Simulation summary

Calculations on orthorhombic Ca2LaRh intermetallic (#63) with r²SCAN yield a phonon energy below which half of the resistivity at 77 K lies of 8.1 meV.
With r²SCAN, we obtain for hexagonal yttrium magnesium palladium germanide Y3Mg3PdGe2 (#189) a phonon energy below which half of the resistivity at 77 K lies of 15 meV.
Calculations on L21 Cu2TiAl with r²SCAN yield a phonon energy below which half of the resistivity at 77 K lies of 12 meV.
With r²SCAN, we obtain for hexagonal YPdAl (P-62m) a phonon energy below which half of the resistivity at 77 K lies of 11 meV.